* Y₃In₂Al (P4/mmm, #123): HSE06 volume 25.4 A^3/atom